Simulation summary

Q: What does r2SCAN+rVV10 give for Pca21 HfO2(100) on I4/mmm WSi2(001) (remark: an idealized interface; this method failed its lab check)?
A: The reciprocal of the relaxed-ion interface capacitance per unit area is 0.2 m²/F and the excess equivalent oxide thickness Δt_eq with ions relaxed in the field is 0.1 Å.

Task: estimate the HSE06 result for Cu2FeRh3O7 in R3m (remark: the magnetic order is undecided).
Answer: largest local moment 3.70 μ_B, saturation magnetisation μ_0M_s 0.00 T and magnetic energy difference ΔE = E_other − E_FM (lowest-energy other order) -317 meV per magnetic atom

Task: estimate the r2SCAN result for SrFeBi2O6 in R3 (+3% [0001] uniaxial strain, lateral dimensions fixed).
Answer: average nearest-neighbor distance 2.156 Å, distance from bismuth to the closest atom in its first coordination shell 2.225 Å and longest Bi–neighbour distance in the first coordination sphere 2.433 Å

Q: What does r2SCAN with HSE06 band edges give for C at the P position in CuPt-ordered GaAs0.5P0.5 in R3m (growth conditions most conducive to defect formation)?
A: The energy of formation for net charge 0 with the electron chemical potential at the VBM is 2.04 eV and the energy of formation for net charge -1 with the electron chemical potential at the VBM is 2.08 eV.

Task: estimate the rVV10 result for W3MoS3Se5 in P3m1 (external pressure of 1.5 GPa).
Answer: softest optical mode frequency at q = 0 (negative if unstable) 18.39 cm^-1

Task: estimate the r2SCAN result for NpN2 in Fm-3m.
Answer: energy above the convex hull 154 meV/atom, energy of cohesion 5.79 eV per atom, calculated density 12.3 g/cm^3 and formation energy with SOC -1.226 eV per atom

Q: What does r2SCAN give for Ba2CaC6O6N6 in R-3 (temperature: 600 K)?
A: The a-axis lattice thermal conductivity of a single 100 nm grain is 1.4 W/m·K, the b-axis κ_ph within one 100 nm crystallite is 1.4 W/m·K and the intragranular κ_lat along the c axis (grain size 100 nm) is 0.96 W/m·K.

Task: estimate the PBEsol result for Sr3Ga2SnPb in Imm2 (remark: without LO-TO splitting).
Answer: highest-frequency Γ mode without LO–TO splitting 248 cm^-1

Q: What does r2SCAN and PBEsol+U give for MnMoN2 in Pbcm?
A: The ε(0) is 30.2.

Task: estimate the r2SCAN result for Ti2Ta3Ru in P6_3/mmc.
Answer: Fermi-level density of states g(E_F) in the presence of SOC 0.43 per eV per atom and binding energy per atom relative to free atoms (SOC included) 6.43 eV per atom

Task: estimate the r2SCAN+rVV10 result for the TiSi(210)/Zr3GeO8(001) interface.
Answer: shortest interatomic distance across the interface 1.93 Å and potential step due to the interface dipole -0.14 eV

Q: What does HSE06 give for double perovskite Ba2LuNbO6?
A: The calculated density is 7.218 g/cm^3, the average nearest-neighbor distance is 2.203 Å, the unit cell dimension a is 8.376 Å and the average Nb-site bond length (6 nearest neighbors) is 1.986 Å.

Task: estimate the r2SCAN+U result for the (112) surface of La5MnOs3O16 in P-1 (ending in half a plane of O over O, from the bulk band edges).
Answer: surface ionization potential (IP) 4.99 eV

Task: estimate the r2SCAN+rVV10 with HSE06 band edges result for NaCl(100) on a TiO2(100) [P4_2/mnm] substrate, coincidence cell 3.
Answer: barrier height for holes going from NaCl to TiO2 0.310 eV and barrier height for electrons going from TiO2 to NaCl 3.62 eV

Q: What does r2SCAN give for orthorhombic CaCl2 in Pnnm?
A: The shear modulus G is 14 GPa and the Young's modulus is 34 GPa.

Task: estimate the r2SCAN+rVV10 result for the TaB(010)/ZrGeTe4(010) interface (remark: this method failed a lab check: work of separation).
Answer: W_sep 2.44 J/m²

Task: estimate the r2SCAN shifted to the HSE06 gap result for KRhTeO6 in P312.
Answer: long-wavelength refractive index 2.21, high-frequency dielectric constant 4.86, index of refraction at 589 nm 2.13, static electronic birefringence 0.364, birefringence at a wavelength of 589 nm 0.911 and direct optical absorption onset E_onset at 1 μm⁻¹ 1.76 eV

Task: estimate the r2SCAN result for BiF3 in P6_3/mmc.
Answer: calculated lowest direct bandgap 5.88 eV and calculated band-gap energy (incl. SOC) 4.78 eV

Task: estimate the HSEsol result for chalcocyanite (CuSO4).
Answer: site-resolved spin magnetic moment of Cu 0.79 μ_B
Measurements on CuSO4 (Pnma) find an ordered moment of 0.83 μB (for Cu, 4.2 K).

Task: estimate the r2SCAN result for Ba4Cu3Ag in Pmm2.
Answer: bulk resistivity times mean free path along the axis where the product is largest 29.1 ×10⁻¹⁶ Ω m²

Q: What does r2SCAN shifted to the HSE06 gap give for Y16Se16F15 in Pm?
A: The direct contribution to the absorption coefficient at 589 nm is 0.47 per μm.

Task: estimate the r2SCAN result for Re3Tc in P6_3/mmc.
Answer: principal EFG component V_zz at the Re site -6.13 ×10²¹ V/m², η_Q(Re) 0.40, modulus of the rhenium nuclear quadrupole coupling e²Qq/h 287 MHz, highest NQR transition frequency for Re 83.7 MHz, principal EFG component V_zz at the Tc site -2.41 ×10²¹ V/m² and η_Q(Tc) 0.00

Q: What does r2SCAN+rVV10 with HSE06 band edges give for a RhTe(10-10)/InF3(01-12) Schottky contact (remark: this method failed a lab check: a barrier's change between two metals on one substrate)?
A: The E_c − E_F at the interface is 1.02 eV and the E_F − E_v at the interface is 5.41 eV.

Q: What does r2SCAN+rVV10 give for C2/m CuAl(10-1) on R-3c Ti2O3(11-20)?
A: The W_sep is 1.33 J/m², the shortest interatomic distance across the interface is 1.78 Å and the ΔΦ (CuAl relative to Ti2O3) is 0.75 eV.

Task: estimate the r2SCAN result for Cr3MnPt12 in P4/mmm.
Answer: bulk modulus 234 GPa

Q: What does r2SCAN+SOC give for Pd3Bi2S2 in C2/m (remark: The undoped crystal's own electrons and holes change the coefficient by 10 μV/K or more up to 10²¹ per cm³ at 300 K, up to 10²¹ at 600 K and up to 10²¹ at 900 K, and the second set's often at heavier doping and lower temperature too. Those values, of which some even have their sign reversed, hang on the overlap, and on giving electrons and holes the same relaxation time. r2SCAN can close a real gap. HSE06 gives these bands no gap)?
A: The Seebeck coefficient S of the undoped material at room temperature along the principal axis of lowest conductivity is -5 uV/K, the Seebeck coefficient S of the undoped material at 600 K along the principal axis of lowest conductivity is -8 uV/K and the Seebeck coefficient S of the undoped material at 900 K along the principal axis of lowest conductivity is -9 uV/K.

Q: What does LDA give for CoPd4Zn in P4/mmm?
A: The mean density of states in a window of roughly ±0.2 eV centred on E_F is 0.754 states/eV per atom, the electron spin polarization in an energy window around E_F is -51.51 %, the maximum local spin moment is 1.996 μ_B, the E_MCA (positive: easy axis, negative: easy plane) is -0.062 meV/atom, the MAE density (easy axis if positive) is -0.756 MJ/m³ and the local orbital moment on the most magnetic species is 0.077 μ_B.

Task: estimate the r2SCAN result for HfIn in P4/mmm.
Answer: optical absorption per unit volume of a small spherical particle in water between 400 and 700 nm 14 μm²/μm³ and optical absorption per unit volume of a small spherical particle in water between 700 and 1350 nm 7.0 μm²/μm³

Task: estimate the r2SCAN+rVV10 with HSE06 band edges result for R-3m GeSb2Te4(0001) on C2/c Ta2O5(100).
Answer: barrier height for holes going from GeSb2Te4 to Ta2O5 4.25 eV

Q: What does r2SCAN+rVV10 give for P6422 TaSi2(0001) on R-3m Sr2NI(0001)?
A: The shortest interatomic distance across the interface is 2.92 Å and the potential step due to the interface dipole is 0.543 eV.

Task: estimate the r2SCAN+rVV10 result for NaPbAuS2 in P2/c.
Answer: energy above the convex hull 38 meV/atom, energy of cohesion 3.52 eV per atom, calculated density 6.68 g/cm^3 and formation energy with SOC -0.625 eV per atom

Task: estimate the r2SCAN+rVV10 with HSE06 band edges result for F at the Se position in BiSe2 in C2/m (Wyckoff 4i, x = 0.31, y = 0, z = 0.38, growth conditions giving the defect its lowest formation energy).
Answer: defect formation energy at mid-gap 0.58 eV